Calculated properties

Compound & Space group & System & Theory & Remark & Result \\
\hline
KCe2AgSe4 & Cmcm & - & r2SCAN+rVV10 & - & occupied Ce 4f band center relative to the valence band maximum -0.23 eV; per-atom electron population of the occupied Se(4p) states 4.7; occupied Se 4p band center relative to the valence band maximum -2.77 eV \\
Br6 Cd1 Cs1 La1 & P-31c, #163 & - & r2SCAN+rVV10 & - & occupied Cd 4d band center relative to the valence band maximum -6.69 eV; per-atom electron population of the occupied Br(4p) states 5.5; occupied Br 4p band center relative to the valence band maximum -0.89 eV \\
Ga1 Ge4 Ir3 La2 & P-4m2, #115 & - & r²SCAN & - & reflectivity at 450 nm 43 %; reflectivity at 550 nm 44 %; reflectivity at 633 nm 53 %; reflectivity at 650 nm 54 % \\
Ge2 Ir1 & Pnnm, #58 & - & GAM & - & mean atomic volume 17.9 Å3/atom \\
(101)-oriented Ag2 Hg1 Sn1 Te4 surface & I-4, #82 & - & r2SCAN+rVV10 & - & surface formation energy 0.35 J m-2 \\
B7 Li5 O14 Rb2 & Ama2, #40 & - & HSE06 & - & calculated band-gap energy 6.14 eV \\
orthorhombic NdP5O14 & - & - & r²SCAN & - & effective mass of holes in the a direction 18 mₑ; hole effective mass along the c axis 23 mₑ \\
Br4 Cu2 Zn1 & P-42m, #111 & - & AM05 & - & lowest optical-branch frequency at the BZ center (negative for an imaginary mode) 43.00 cm^-1 \\
Ba2LaNbO6 & C2/m & La 3d5/2 core level & HSE06 & - & binding energy relative to the valence band maximum 826.34 eV \\
Ge1 Sb2 Te4 & R3m, #160 & - & r2SCAN+rVV10 & - & incompressibility 33 GPa \\
Fm-3m TbAs(100) on R-3m Ba3As2O8(0001) & - & - & r2SCAN+rVV10 & this method failed a lab check: work of separation & work of separation W_sep 0.50 J m-2 \\
B1 Bi3 O9 Te1 & P6_3, #173 & N_O, direct coordinates 0.12 0.58 0.72, Wyckoff symbol 6c & HSE06 & - & (3+/2+) triple donor level above the valence band 0.65 eV; (3+/2+) triple donor level below the conduction band 3.38 eV; (2+/0) transition level above the valence band 1.00 eV; (2+/0) transition level below the conduction band 3.03 eV; (0/1−) acceptor level above the valence band 1.14 eV; (0/1−) acceptor level below the conduction band 2.89 eV \\
C1 Mn6 N1 Sn2 & P4/mmm, #123 & - & r²SCAN & - & plasma frequency ω_p 3.37 eV; rms electron group velocity at E_F 4.30 ×10⁵ m/s; ρ_0λ product 19.9 ×10⁻¹⁶ Ω m²; minimum plasma frequency 3.23 eV; maximum plasma frequency 3.64 eV; best-axis ρλ 18.7 ×10⁻¹⁶ Ω m² \\
Ni3Se2 (01-12) (R32) on InP (110) (F-43m) & - & - & r2SCAN+rVV10 & this method failed a lab check: work of separation & work of separation W_sep 1.23 J m-2 \\
Gd2Zr2O7 & C2/m & at 600 K & r²SCAN & - & third-order force as a percentage of the second-order force for classical thermal displacements 21; 100 × τ_4ph⁻¹/τ_total⁻¹ for heat-carrying modes 21; coherence contribution to lattice thermal conductivity in percent 20 \\
Bi4 Pd1 & P4/nbm, #125 & - & r2SCAN+rVV10 & - & reflectivity at 450 nm 63 %; reflectivity at 550 nm 67 %; reflectivity at 633 nm 66 %; reflectivity at 650 nm 65 % \\
K3 Sb1 Se3 & P2_13, #198 & - & r2SCAN+rVV10 & - & electron band mass 4.00 mₑ \\
C1 Sc2 & P-3m1, #164 & -2.25% (0001) biaxial strain, out-of-plane dimension fixed & PBEsol & - & DOS near E_F (about ±0.2 eV) 0.828 states/eV per atom; mean carrier speed at the Fermi energy 2.188 10⁵ m/s; E(ε) − E(0) 15.42 meV atom⁻¹; mean in-plane stress σ_∥ (positive = tensile) -6.213 GPa \\
B1 Ge1 Li1 S4 & I-4, #82 & - & r²SCAN & - & in-plane electron effective mass m*_ab 2.2 mₑ; c-axis electron effective mass 0.70 mₑ \\
In1 O4 P1 & Cmmm, #65 & - & SevenNet-l3i5 (machine-learned potential) & - & lowest optical-branch frequency at the BZ center (negative for an imaginary mode) -107.3 cm^-1 \\
Be4 Co1 Cu3 & P4/mmm, #123 & - & r²SCAN & - & g(E_F) 0.24 per eV per atom \\
B10 H10 Li2 & P6_422, #181 & - & r²SCAN & - & closest B–H contact distance 1.20 Å; closest Li–H contact distance 2.03 Å \\
Ag1 As1 Ba1 & P-6m2, #187 & - & r2SCAN+SOC & - & spin-orbit-induced spin splitting in the valence band 0.00 meV; magnitude of the conduction-band spin splitting 0.00 meV \\
Rh1 V4 W1 & C2/m, #12 & - & r²SCAN & - & elastic constant C44 84.6 GPa; elastic constant C55 101 GPa; elastic constant C66 87.1 GPa; elastic constant C15 15.0 GPa; elastic constant C25 2.6 GPa; elastic constant C35 -15.2 GPa \\